DFT results

tetragonal SrTiO3 (I4/mcm, no. 140) was studied in PBEsol, where its unit cell volume (20 atoms) equals 235.1 Å³.

Within r2SCAN, InGa2Al3Sb6 (Pm, no. 6) is found to have a unit-cell volume of 361.8 Å³ and a number of atoms in the cell of 12.